Computed values

| compound | symmetry | functional | conventional cell volume (12 atoms) [Å³] |
|---|---|---|---|
| Zr2S3Se | P-3m1 | MACE-MPA-0+D3(BJ) (machine-learned potential) | 273.4 |